Calculated properties

Task: estimate the DFT-LDA result for Hf$_2$ZrCN$_2$ (P3m1, no. 156).
Answer: density of states within about 0.2 eV of the Fermi level 0.274 states/eV per atom

Task: estimate the LDA (VWN) result for InAs (P63/mmc).
Answer: density of states within about 0.2 eV of the Fermi level 0.405 states/eV per atom and mean Fermi velocity 7.780 10⁵ m/s

Q: What does DFT (PBE) give for VHfTaS6 (P3m1) (+2% uniaxial strain along [1-100])?
A: The density of states within about 0.2 eV of the Fermi level is 0.347 states/eV per atom, the spin polarisation near the Fermi level is 43.41 % and the largest spin moment on one atom is 1.435 μB.

Q: What does r2SCAN meta-GGA give for GaAl$_2$PN$_4$ (I-42m, no. 121) (in the unit cell of GaAl$_2$BN$_4$)?
A: The density of states within about 0.2 eV of the Fermi level is 0.279 states/eV per atom.

Task: estimate the DFT (PBEsol) result for PdAgSn$_2$ (P-3m1, no. 164).
Answer: density of states within about 0.2 eV of the Fermi level 0.353 states/eV per atom, mean Fermi velocity 9.905 10⁵ m/s, shear modulus (Hill average) 23.66 GPa, Young's modulus (Hill average) 65.43 GPa, elastic constant C11 111.7 GPa and elastic constant C12 92.56 GPa

Q: What does DFT (PBEsol) give for KPbAs (P63/mmc)?
A: The density of states within about 0.2 eV of the Fermi level is 0.559 states/eV per atom.

Task: estimate the DFT (PBE) result for RuO2 (P42/mnm) (+3% biaxial strain in the (001) plane).
Answer: density of states within about 0.2 eV of the Fermi level 0.765 states/eV per atom, energy relative to the unstrained cell 21.97 meV/atom and mean in-plane stress, positive in tension 10.03 GPa

Q: What does r2SCAN meta-GGA give for rutile iridium oxide (under 3 GPa pressure)?
A: The density of states within about 0.2 eV of the Fermi level is 0.470 states/eV per atom, the Drude plasma energy (mean over directions) is 3.940 eV, the Drude plasma energy (in the basal plane) is 4.266 eV, the Drude plasma energy (along c) is 3.188 eV, the resistivity times mean free path, ρλ (mean over directions) is 11.99 10⁻¹⁶ Ω m² and the resistivity times mean free path, ρλ (in the basal plane) is 10.65 10⁻¹⁶ Ω m².

Task: estimate the r2SCAN meta-GGA result for L12 LaPd3 (Pm-3m) (-2.4% biaxial strain in the (001) plane).
Answer: density of states within about 0.2 eV of the Fermi level 0.228 states/eV per atom, mean Fermi velocity 7.895 10⁵ m/s, Drude plasma energy (mean over directions) 4.657 eV, Drude plasma energy (in the basal plane) 4.617 eV, Drude plasma energy (along c) 4.735 eV and resistivity times mean free path, ρλ (mean over directions) 18.74 10⁻¹⁶ Ω m²

Q: What does PBE+D3(BJ) give for AuScH4 (Cmmm)?
A: The density of states within about 0.2 eV of the Fermi level is 0.129 states/eV per atom.

Q: What does r2SCAN meta-GGA give for rock salt lutetium monosulfide (Fm-3m, no. 225)?
A: The density of states within about 0.2 eV of the Fermi level is 0.401 states/eV per atom, the mean Fermi velocity is 9.731 10⁵ m/s, the Drude plasma energy (mean over directions) is 7.387 eV and the resistivity times mean free path, ρλ (mean over directions) is 9.308 10⁻¹⁶ Ω m².

Task: estimate the DFT (PBE) result for β-tin (I4$_1$/amd, no. 141) (-1% equibiaxial strain in (001)).
Answer: density of states within about 0.2 eV of the Fermi level 0.455 states/eV per atom and mean Fermi velocity 12.97 10⁵ m/s

Q: What does DFT-LDA give for L12 Ag$_3$Mg?
A: The density of states within about 0.2 eV of the Fermi level is 0.277 states/eV per atom and the mean Fermi velocity is 11.97 10⁵ m/s.

Q: What does DFT-LDA give for LuAuGe (P63mc) (remark: doubtful)?
A: The density of states within about 0.2 eV of the Fermi level is 0.145 states/eV per atom.

Q: What does r2SCAN meta-GGA give for rock salt titanium nitride (Fm-3m, no. 225) (+0.8% uniaxial deformation along [111])?
A: The density of states within about 0.2 eV of the Fermi level is 0.409 states/eV per atom, the mean Fermi velocity is 7.261 10⁵ m/s, the Drude plasma energy (mean over directions) is 7.827 eV, the Drude plasma energy (in the basal plane) is 7.866 eV, the Drude plasma energy (along c) is 7.747 eV and the resistivity times mean free path, ρλ (mean over directions) is 6.015 10⁻¹⁶ Ω m².
As measured, unstrained TiN (Fm-3m) has a plasma energy of 7 eV.

Task: estimate the r2SCAN meta-GGA result for Hf$_2$TiC$_3$ (P-3m1, no. 164).
Answer: density of states within about 0.2 eV of the Fermi level 0.126 states/eV per atom, shear modulus (Hill average) 188.4 GPa, Young's modulus (Hill average) 450.7 GPa, elastic constant C11 496.7 GPa, elastic constant C12 121.2 GPa and elastic constant C13 124.2 GPa

Task: estimate the DFT (PBE) result for a (100) slab of indium bismuthide (P4/nmm, no. 129) (7.3-Å-thick slab) (remark: doubtful).
Answer: density of states within about 0.2 eV of the Fermi level 0.514 states/eV per atom

Q: What does PW91 give for rock salt zirconium carbide (Fm-3m, no. 225)?
A: The density of states within about 0.2 eV of the Fermi level is 0.151 states/eV per atom and the mean Fermi velocity is 5.620 10⁵ m/s.

Task: estimate the DFT (PBE) result for NbVB (P3m1, no. 156) (in the unit cell of NbVC).
Answer: density of states within about 0.2 eV of the Fermi level 0.722 states/eV per atom and mean Fermi velocity 3.402 10⁵ m/s

Task: estimate the DFT (PBEsol) result for the (110) surface of L10 PtFe (P4/mmm) (5.7 Å film).
Answer: density of states within about 0.2 eV of the Fermi level 1.021 states/eV per atom, spin polarisation near the Fermi level -48.57 % and largest spin moment on one atom 3.075 μB

Task: estimate the DFT (PBEsol) result for NbIr (Pmma, no. 51).
Answer: density of states within about 0.2 eV of the Fermi level 0.966 states/eV per atom, mean Fermi velocity 4.235 10⁵ m/s, Drude plasma energy (mean over directions) 6.449 eV and resistivity times mean free path, ρλ (mean over directions) 6.826 10⁻¹⁶ Ω m²

Task: estimate the DFT-LDA result for nickel monosilicide (Pnma, no. 62) (in the unit cell of PtSi).
Answer: density of states within about 0.2 eV of the Fermi level 0.328 states/eV per atom

Task: estimate the DFT-LDA result for WC-type molybdenum phosphide (under 16 GPa pressure).
Answer: density of states within about 0.2 eV of the Fermi level 0.331 states/eV per atom and mean Fermi velocity 7.105 10⁵ m/s

Task: estimate the PW91 result for hafnium diboride (P6/mmm, no. 191) (in the unit cell of TiB$_2$).
Answer: density of states within about 0.2 eV of the Fermi level 0.090 states/eV per atom